* FePtSb4 in P2/m: r2SCAN E_AFM − EFM at the same geometry -15.1 meV per magnetic atom, change in ferromagnetic stabilization energy per 1% increase in volume -2.60 meV per magnetic atom, ratio of local moment magnitudes in the ferromagnetic state to those in the antiferromagnetic state 0.91, relative volume difference between parallel and antiparallel spin alignments (parallel minus antiparallel) -0.35 %
* MnRuSn4 in I422: r2SCAN E_AFM − EFM at the same geometry -8.4 meV per magnetic atom, change in ferromagnetic stabilization energy per 1% increase in volume -3.02 meV per magnetic atom, ratio of local moment magnitudes in the ferromagnetic state to those in the antiferromagnetic state 0.94, relative volume difference between parallel and antiparallel spin alignments (parallel minus antiparallel) -0.42 %